First-principles data

Formula & Space group & Functional & Heat of formation [eV/atom] \\
\hline
GaH₂Cl₃ & Cmcm & r2SCAN+rVV10 & -0.88 \\